Rb3NiCl5 (P63/mcm, hexagonal) by r²SCAN+U (remark: the magnetic order is undecided) → magnetic moment per formula unit 2.00 μB
La2Cu9Cd8 (R-3m, rhombohedral) by r2SCAN → net moment 0.00 μB/formula unit
NaLi2Sb (Imm2) by r2SCAN → net magnetic moment 0.00 μB/formula unit
LiBeB2N3 (Cm, monoclinic) by r2SCAN → total spin moment 0.00 μB/formula unit
Fe4CoRh (F-43m, cubic) by r2SCAN (remark: another spin order may be lower) → total spin moment 14.01 μB per formula unit
MoMnRh2 (P4/mmm, tetragonal) by r2SCAN → magnetic moment per formula unit 0.00 μB
Tl3BiO3 (P-1, triclinic) by r²SCAN+rVV10 → magnetic moment per formula unit 0.00 μB
LiV3O(PO4)3 (P21/m) by r²SCAN+U → net moment per formula unit 5.0 μB